We ran HSE06 on substitutional Mn on the Al site (Mn(Al)) in glassy Al2O3 (average over sites) (remark: this method failed its lab check; a learned potential made the glass) and found that its (+/0) level relative to the valence band maximum is 1.20 eV, its (+/0) level's depth below the conduction band minimum is 4.26 eV, its (0/−) level relative to the valence band maximum is 3.06 eV and its (0/−) level's depth below the conduction band minimum is 2.40 eV.
When a Ga-on-Bi antisite (Ga(Bi)) in Ca2BiGaO6 in P21/c, No. 14 is calculated with r2SCAN with HSE06 band edges, the (2+/+) level relative to the valence band maximum is 0.99 eV, the (2+/+) level's depth below the conduction band minimum is 1.76 eV, the (+/0) level relative to the valence band maximum is 1.44 eV, the (+/0) level's depth below the conduction band minimum is 1.30 eV, the (0/2−) level relative to the valence band maximum is 1.61 eV and the (0/2−) level's depth below the conduction band minimum is 1.13 eV.
When Al on Hf's site next to Ga on Hf's site in HfZrO4 in Pc (an ordered alloy) is calculated with PBE0 (remark: the host may rearrange around Al_Hf–Ga_Hf(0)), the (0/2−) level relative to the valence band maximum is 2.11 eV.
When H at an interstitial site (H(i)) in BaZrO3 in I4/mcm, No. 140 is calculated with DD-RSH-CAM, the (+/−) level relative to the valence band maximum is 4.83 eV and the (+/−) level's depth below the conduction band minimum is 0.99 eV.